cubic Y2O3 (Ia-3), Ge on Y's site next to a vacancy of O
functional: DFT-r2SCAN
lowest obtained energy ΔE_min at 4.97 Å defect spacing and charge +3, measured from the closest-pair configuration: 1.19 eV

4H-CSi, Cl_C–N_C pair
functional: DFT-r2SCAN
remark: Cl_C–N_C(+4) may not be converged
lowest obtained energy ΔE_min at 4.35 Å defect spacing and charge +4, measured from the closest-pair configuration: -0.33 eV
lowest obtained energy ΔE_min at 4.36 Å defect spacing and charge +4, measured from the closest-pair configuration: -0.36 eV